r²SCAN run on rock-salt TiN in Fm-3m finished: electrical resistivity at 300 K = 16.9 μΩ·cm [experimental value: resistivity = 21.7 μΩ cm (face-centred cubic)]